Computed values

r2SCAN+rVV10 run on Hg₂CdZnS₄ (No. 121) finished: net moment per formula unit = 0.00 μB
DFT (r2SCAN) run on Ca₄TbO(BO₃)₃ (terbium calcium oxyborate) (No. 8) (remark: 4f moments left out) finished: magnetic moment = 0.00 μB/formula unit
r2SCAN+rVV10 run on AuGeSe₃ (No. 12) finished: net moment per formula unit = 0.00 μB
DFT (r2SCAN) run on La2NbO4 (I-42m) finished: net moment = 0.00 μB/formula unit